First-principles data

Slack's formula on r²SCAN's elastic constants gives Li2YScC2 [R3m] a Slack-model lattice thermal conductivity κ_L at 300 K of 13.6 W m⁻¹ K⁻¹.